Calculated properties

| crystal | symmetry | system | theory | remark | result |
|---|---|---|---|---|---|
| PbI2(0001) [4H polytype] on top of RbLuS2(0001) | - | - | r2SCAN+rVV10 | - | work of separation 0.213 J m-2; shortest interatomic distance across the interface 3.65 angstrom; interface dipole Δ 2.08 eV |
| tetragonal AgHg2GaTe4 | I-42m | - | r2SCAN+rVV10 shifted to the HSE06 gap | - | calculated E_onset − E_g 0.06 eV; direct-transition absorption onset at α = 10 × 10⁴ cm⁻¹ 1.90 eV; α at 589 nm (direct transitions only) 17 per μm; ideal solar cell efficiency for a 0.5 μm thick absorber with direct absorption only 18.7 % |
| CuAlS2(101) on top of ZnGeP2(101), coincidence cell 2 | - | - | r2SCAN+rVV10 | - | work of separation 1.20 J m-2; shortest interatomic distance across the interface 2.19 angstrom |
| rhombohedral Mg2AsPSe6 | R3 | - | LDA | - | cell volume per atom 22.9 Å³ per atom |
| orthorhombic Ca2Ga3 | Fdd2 | - | r²SCAN | - | bulk resistivity times mean free path along the axis where the product is largest 31.4 ×10⁻¹⁶ Ω m² |
| trigonal RbLiHgF6 | P312 | - | vdW-DF-C09 | - | electronic density of states near the Fermi level (within about 0.2 eV) 1.116 states/eV per atom; modulus of rigidity (Hill average) 7.35 GPa; E_Hill 20.32 GPa; c11 40.14 GPa; c12 28.73 GPa; c13 22.65 GPa |
| Ba5Nd8Mn4O21 | I4/m | - | r2SCAN+U | 4f levels left out | energy above the convex hull 0.0 meV atom⁻¹; volumetric mass density 6.61 g/cc; M_tot (excl. 4f) 0.00 μB per formula unit |
| orthorhombic Ba2GaSe | Cmcm | - | PBEsol | - | electronic density of states near the Fermi level (within about 0.2 eV) 0.775 states/eV per atom |
| triclinic PbBe2(BO3)2 | P-1 | - | HSE06 | - | calculated energy band gap 4.89 eV |
| tetragonal CsAgCl3 | I4/mmm | - | HSE06+SOC | - | Seebeck coefficient S (undoped, DOS scattering, 300 K) 17 μV K⁻¹; Seebeck coefficient S (undoped, DOS scattering, 600 K) 31 μV K⁻¹; Seebeck coefficient S (undoped, DOS scattering, 900 K) 37 μV K⁻¹ |
| cubic Rb3CrH6 | Fm-3m | - | HSE06 | - | calculated energy band gap 4.58 eV |
| monoclinic Rb3Sc2TiTe6 | C2/m | - | r2SCAN+rVV10 | - | separation of the two highest valence bands in the VBM spin channel 0.28 eV |
| rhombohedral yttrium indate (YInO3) | R-3c | - | r²SCAN | - | energy above the convex hull 161 meV atom⁻¹; energy of cohesion 5.71 eV per atom; volumetric mass density 6.32 g/cc |
| rhombohedral PbBi2S4 | R-3m | - | r2SCAN+rVV10+SOC | - | CBM effective mass 0.20 m₀ |
| InAl4BP6 | P3m1 | on the lattice of InAl4BAs6 | r²SCAN | - | average nearest-neighbor distance 2.370 angstrom; average P-site bond length (first coordination sphere) 2.428 angstrom |
| tetragonal BaSrCd2F8 | I-4 | - | r²SCAN | - | barium 5p occupation number per atom 5.9; normalized first moment of the occupied Ba 5p projected density of states about the VBM -8.04 eV; cadmium 4d occupation number per atom 10; normalized first moment of the occupied Cd 4d projected density of states about the VBM -4.54 eV; fluorine 2p occupation number per atom 5.8; normalized first moment of the occupied F 2p projected density of states about the VBM -1.01 eV |
| tetragonal Y2AuIn | P4/mmm | - | r²SCAN | - | λ_dip (reflectance) 450 nm; dip reflectance 49 % |
| monoclinic Y3IrGe3 | C2/m | - | HSE06 | - | calculated energy band gap 0.00 eV |
| CuSc6Se5 | C2/m | - | r²SCAN | - | average atomic basin volume of copper from Bader analysis 27.6 Å³; average atomic basin volume of scandium from Bader analysis 11.6 Å³; average atomic basin volume of selenium from Bader analysis 29.3 Å³ |
| monoclinic gallium sesquioxide | - | C substitutional on O next to a C substitutional on O (C_O–C_O) | PBE0 | C_O–C_O(+4) may not be converged; the host may rearrange around C_O–C_O(+4) | charge-state transition level (4+/2+) referenced to the VBM 2.04 eV |
| orthorhombic tellurium(IV) oxide (TeO2) | Fdd2 | - | HSE06 | - | total magnetic moment per atom 0.00 μB per atom |
| monoclinic Fr3ThF7 | Cm | - | r2SCAN shifted to the HSE06 gap+SOC | - | direct-transition absorption onset at α = 1 × 10⁴ cm⁻¹ 7.53 eV; calculated E_onset − E_g 0.52 eV; direct-transition absorption onset at α = 10 × 10⁴ cm⁻¹ 8.48 eV; α at 589 nm (direct transitions only) 0.00 per μm; ideal solar cell efficiency for a 0.5 μm thick absorber with direct absorption only 0.0 % |
| monoclinic Ag2TaF8 | C2/m | - | r2SCAN+rVV10 | - | silver 4d occupation number per atom 9.6; Ag 4d-band center vs. E_F (occupied states) -1.81 eV; tantalum 5d occupation number per atom 2.0; Ta 5d-band center vs. E_F (occupied states) -6.28 eV; fluorine 2p occupation number per atom 5.6; F 2p-band center vs. E_F (occupied states) -4.53 eV |
| PbPt on amorphous SiO2 | - | - | r2SCAN with HSE06 band edges | a learned potential made the glass; doubtful | φ_Bp 5.397 eV |